Calculated properties

## Mg<sub>15</sub>Ag in P-6m2, no. 187
r²SCAN results
stiffness matrix element C<sub>11</sub>: 72.9 GPa
stiffness matrix element C<sub>12</sub>: 30.1 GPa
stiffness matrix element C<sub>13</sub>: 23.9 GPa
stiffness matrix element C<sub>33</sub>: 78.3 GPa
stiffness matrix element C<sub>44</sub>: 25.8 GPa